r2SCAN predicts that tetragonal MnIr4Al5 (P4/mmm, tetragonal) has a d_NN(Ir–Al) of 2.57 Å and a d_NN(Mn–Al) of 2.64 Å.
GW (G₀W₀@HSE06) predicts that rhombohedral Bi3InTe6 (R3m, rhombohedral) (start: HSE06) has a calculated band-gap energy of 0.58 eV.
PET-OMat-S+D3(BJ) (machine-learned potential) gives MgHg6Se6Te (R3m) an average volume per atom of 29.9 Å³/atom.
r2SCAN+rVV10 predicts that a dilute Cr impurity in beta-MoTe2 (remark: it replaces Mo; with a chemical potential of -0.87 eV for the replaced atom) has an enthalpy of solution from the pure element of -0.39 eV.